DFT results

compound; symmetry; system; method; defect formation energy E_f (EF at midgap, most favorable chemical potentials) [eV]
scandium(III) sulfide; Fddd, No. 70; substitutional Zn on the Sc site (Zn_Sc); the study of a defect (r²SCAN, against HSE06's band edges, with one trapped carrier's self-interaction removed); 1.18